Computed values

| Compound | Space group | Theory | Remark | Result |
|---|---|---|---|---|
| La₂Pd₂Zn₃ | C2/m | r2SCAN | - | volume of the conventional unit cell 291.8 Å³; number of formula units Z 2; volume per atom 20.84 Å³ |
| CoAl2 | I4/mmm | LDA | - | volume of the conventional unit cell 73.47 Å³; number of atoms in the cell 6 |
| NbRh₂Al | Fm3̄m | LDA | - | volume of the conventional unit cell (Z = 4) 230.2 Å³; volume per atom 14.39 Å³ |
| Au4ZnGe | Fddd | SevenNet-l3i5 (machine-learned potential) | doubtful: it relaxed to a cell whose proportions differ from the given one's by over 8% | volume of the conventional unit cell (Z = 8) 909.9 Å³ |
| Cu₂Al₂Te₃S | C2 | r2SCAN | - | volume of the conventional unit cell 396.8 Å³; number of atoms in the cell 16 |
| NaCl-type caesium fluoride | - | PBE | - | volume of the conventional unit cell (8 atoms) 227.9 Å³ |
| actinium oxybromide | P4/nmm | PBEsol | - | volume of the conventional unit cell (6 atoms) 135.0 Å³; volume per atom 22.50 Å³ |
| Al₂TiTe₅ | C2/m | r2SCAN+rVV10 | - | volume of the conventional unit cell (Z = 12) 2922 Å³; volume per atom 30.44 Å³ |
| Mg2C | Fm-3m | LDA | - | volume of the conventional unit cell 153.5 Å³; number of formula units Z 4; volume per atom 12.79 Å³ |
| WCuSi₂ | P6₃/mmc | r2SCAN | - | volume of the conventional unit cell (Z = 2) 116.7 Å³; volume per atom 14.59 Å³ |
| BeNiF₆ | P1̄ | r2SCAN+rVV10 | - | volume of the conventional unit cell 165.6 Å³; number of atoms in the cell 16 |
| W₂NbCrN₄ | P3m1 | PET-OMat-S (machine-learned potential) | - | volume of the conventional unit cell (16 atoms) 161.3 Å³ |